Ca₂CdPd₂ (C2/m, no. 12) | HSE | unit cell volume: 231.5 Å³ | number of formula units Z: 2
Mn₄AuZn₃ (P4/mmm, no. 123) | GGA-PBE | volume of the conventional unit cell: 116.2 Å³ | number of atoms in the cell: 8
Pt₄RhCu₅ (C2/m, no. 12) | SevenNet-l3i5 (machine-learned potential) | cell volume V: 273.4 Å³ | number of formula units Z: 2 | volume per atom: 13.67 Å³
Ge₂WSe₇ (P2, no. 3) | r²SCAN+rVV10 | volume of the unit cell (60 atoms): 1577 Å³
KZnI (P4/nmm, no. 129) | HSE | unit cell volume: 319.9 Å³ | number of formula units Z: 2
Ir₅Al₆ (Immm, no. 71) | TM | cell volume V: 310.8 Å³ | number of atoms in the cell: 22 | volume per atom: 14.13 Å³
AlBr₂I (P6₃/mmc, no. 194) | r²SCAN | cell volume (8 atoms): 257.5 Å³ | volume per atom: 32.18 Å³
Li₂BF₅ (I4₁/amd, no. 141) | r²SCAN | unit cell volume: 316.6 Å³ | number of atoms in the cell: 32
platinum diselenide (Pnma, no. 62) | GGA-PBEsol | conventional cell volume (12 atoms): 239.0 Å³
zinc-blende SiGe (F-43m) | LDA | volume of the unit cell (8 atoms): 167.5 Å³
LaPb (I41/amd) | GGA-PBEsol | unit cell volume (8 atoms): 244.4 Å³
Na₄C₄P₃N (Pmm2, no. 25) | HSE | unit cell volume (Z = 1): 251.0 Å³ | volume per atom: 20.92 Å³